Simulation summary

At the r2SCAN level, ZnInAlS4 [I-4] shows a shear modulus of 26.1 GPa, a Young's modulus of 65.7 GPa, a Poisson ratio of 0.26, a density of 3.55 g/cm³, a hydrostatic bulk modulus of 45.4 GPa and a universal anisotropy index of 1.2.
According to r²SCAN+U, Bi<sub>2</sub>ZnMnO<sub>6</sub> [R3] (at 300 K) has a median free path (heat carriers) of 36 nm, a median speed (heat carriers) of 2.4 km/s and a median lifetime (heat carriers) of 15 ps.
According to r2SCAN, ordered Mg<sub>0.5</sub>Hg<sub>0.5</sub>Te [P-4m2] has a refractive indices for light polarised (across c) of 2.844 and a refractive indices for light polarised (along c) of 2.751.
According to r2SCAN, Cs<sub>2</sub>AgIrF<sub>6</sub> [Fm-3m] has a field gradient Vzz (Cs) of 0.00 ×10²¹ V/m², a field gradient Vzz (Ag) of 0.00 ×10²¹ V/m², a field gradient Vzz (Ir) of 0.00 ×10²¹ V/m², a field gradient Vzz (F) of 16.8 ×10²¹ V/m² and a field gradient's asymmetry (F) of 0.00.
According to r²SCAN with HSE06 band edges, Ba vacancy in Ba2NH [R-3m] (in the growth that favours it most) has a formation energy with Fermi level at valence band top (charge +4) of -1.49 eV, a formation energy with Fermi level at valence band top (charge +3) of -0.68 eV, a formation energy with Fermi level at valence band top (charge +2) of 0.00 eV, a formation energy with Fermi level at valence band top (charge +1) of 0.87 eV, a formation energy with Fermi level at valence band top (charge 0) of 1.06 eV and a formation energy with Fermi level at valence band top (charge -2) of 4.30 eV.
According to r²SCAN+rVV10 with HSE06 band edges, a Mg<sub>Li</sub> center in Li<sub>2</sub>In<sub>2</sub>SiSe<sub>6</sub> [Cc] (site 4a at 0.21 0.3 0.67) (remark: further charges may be stable) has a unpaired electrons (charge +1) of 0.00 and a unpaired electrons (charge 0) of 1.
According to r2SCAN, YScMgAg [F-43m] has a nearest neighbours (Sc–Mg) of 3.12 Å and a nearest neighbours (Y–Ag) of 3.12 Å.
At the r²SCAN+rVV10 level, MgSb<sub>2</sub> [C2/m] shows a volume of 27 Å³/atom.